Computed values

Within r2SCAN and r2SCAN+rVV10, AlAsSe3 (C2/m) is found to have a highest polar longitudinal optical phonon frequency of 407 cm⁻¹.